Calculated properties

r²SCAN+rVV10 run on tetragonal LiZnPSe4 in I-4, at 600 K finished: cubic forces at classical thermal displacements percent of harmonic = 26, four phonon percent of heat carrying phonons scattering = 25, tunnelling percent of conductivity = 11
r²SCAN+SOC run on monoclinic Ba2LaAg5S6 in C2/m finished: undoped Seebeck coefficient (900 K) = -555 μV/K
r²SCAN+U run on monoclinic Ag3CrI2F6 in C2/m finished: largest spin moment within a sphere = 2.15 μB
r²SCAN run on orthorhombic La2Co2Sn in Cmmm finished: volume = 23.8 Å³ per atom
r²SCAN+rVV10 with HSE06 band edges run on Na3Sb(10-11)/CuInSe2(101) junction finished: valence offset (film less substrate) = 0.162 eV, conduction offset (film less substrate) = 0.309 eV
r²SCAN run on monoclinic Zr2CoSi2 in C2/m finished: mean Bader charge (Zr) = 1.44 e, mean Bader charge (Co) = -0.75 e, mean Bader charge (Si) = -1.06 e
r²SCAN+SOC run on monoclinic Mn2NbO3(PO4) in Cm finished: magnetic anisotropy constant = 0.19 MJ/m³, magnetic anisotropy energy = 0.085 meV per magnetic atom
r²SCAN run on tetragonal SrNiAuSn2 in P4/nmm finished: reflectance (450 nm) = 44 %, reflectance (550 nm) = 58 %, reflectance (633 nm) = 64 %, reflectance (650 nm) = 64 %